Simulation summary

According to DFT (r2SCAN), ThNi2B2C (I4/mmm, no. 139) has a highest phonon energy of 150 meV.

At the r2SCAN + spin-orbit coupling level, holes in PbF2 (Fm-3m) shows a Seebeck coefficient at 900 K (doping 1e+18 per cm³) of 930 μV/K, a Seebeck coefficient at 900 K (doping 1e+19 per cm³) of 732 μV/K, a Seebeck coefficient at 900 K (doping 1e+20 per cm³) of 533 μV/K and a Seebeck coefficient at 900 K (doping 1e+21 per cm³) of 333 μV/K.

According to DFT (r2SCAN), the (111) face of MgCu2-type ZrW2 has a work function of 3.00 eV.

According to r2SCAN+U, CrTiO4 (I41md) has a largest atomic moment of 1.85 μB, a magnetisation of 0.39 T, a size of the spin polarisation at Fermi level of 100 % and a lead of parallel spins over the best other order of 24 meV per magnetic atom.

According to DFT (r2SCAN), Sr2AgAl3 (Cm, no. 8) has a colour CIELAB (L*) of 80, a colour CIELAB (a*) of 0.00, a colour CIELAB (b*) of 2 and a colour CIELAB (C*) of 2.

According to r2SCAN+rVV10, a-C8H5N29Si58 (mass density 2.353 g cm⁻³) (remark: a learned potential made the glass; this method failed its lab check; its conductivities tend to be low) has a Allen-Feldman thermal conductivity (600 K) of 0.919 W/(m K).

At the the Boltzmann equation for a metal (on r2SCAN's electron-phonon coupling, with PBEsol's spin-orbit correction) level, Sn2Te3 (P-3m1, no. 164) shows a mean free path of electrons at 300 K in r2SCAN, with any correction for spin-orbit coupling of 4.0 nm, a phonon-limited resistivity at 300 K in r2SCAN, with any correction for spin-orbit coupling of 69.30 μΩ cm, a resistivity at 300 K of a square wire 8 nm wide in r2SCAN, with any correction for spin-orbit coupling of 93.8 μΩ cm, a Drude lifetime of the electrons at 300 K in r2SCAN, with any correction for spin-orbit coupling of 5.6 fs, a ratio of the highest to the lowest resistivity by direction of 1.08 and a phonon-limited resistivity at 300 K along the best direction of 67.60 μΩ cm.

At the rev-vdW-DF2 level, TiPtS2Te2 (P2/m) shows a density of states within about 0.2 eV of the Fermi level of 0.379 states/eV per atom.